Within r2SCAN+rVV10, BaYbCdSb₂ (Cmc2₁, #36) is found to have a Pugh's ductility index (B/G) of 1.61, a vl of 3.31 km s⁻¹, a transverse elastic wave velocity vt of 1.93 km s⁻¹, an average sound velocity of 2.14 km s⁻¹, a Debye temperature TD of 200 K and a κph,min of 0.39 W/mK.
A nickel-for-tungsten substitution in Ca₃WO₆ (R3̄, #148) (at (0, 0, 0), Wyckoff 3a) was studied in r2SCAN with HSE06 band edges, where its N_unpaired (q = +1) equals 1, its N_unpaired (q = 0) equals 2, its N_unpaired (q = -1) equals 1, its N_unpaired (q = -2) equals 0.00, its N_unpaired (q = -3) equals 1 and its N_unpaired (q = -4) equals 2.